formula, symmetry, system, method, remark, computed VBM–CBM gap [eV], lab value
Ba5Ce4ZrO15, C2/m, -, HSE06, -, 4.39, -
InMnVF6, P312, "-3.6% uniaxial deformation along [11-20], cell otherwise fixed", HSE06, -, 2.77, -
La0.25Y0.75ScO3, Pnma, substitutionally disordered alloy, HSE06, -, 6.09, -
KLiCdTe2, I-4m2, -, r2SCAN, -, 1.90, -
Sc6AsSe5, C2/m, -, r2SCAN, -, 0.00, -
SrCuSe2, Cmcm, +2.4% biaxial strain in the (001) plane, AM05, -, 0.00, -
BaO3, Aea2, -, DD-RSH-CAM with spin-orbit coupling, -, 7.07, -
Cs2AuCdI, P4/nmm, -, PBEsol+D3, -, 0.00, -
GaAsSiSe, P3m1, -, GW (G₀W₀@HSE06), -, 1.66, -
cubic Laves phase LuCo2, Fd-3m, -, r2SCAN, -, 0.00, "band gap = 0 eV (a metal, no gap)"
Mn7Si, Fm-3m, -, PBEsol, doubtful, 0.00, -
MgHg3S2Se2, R3m, -, PBE0-1/3, -, 1.66, -